Calculated properties

In5 N1 Sb4 (I$\bar{4}$, No. 82) by SevenNet-0 (machine-learned potential) => cell volume V 630.2 Å³, number of atoms in the cell 20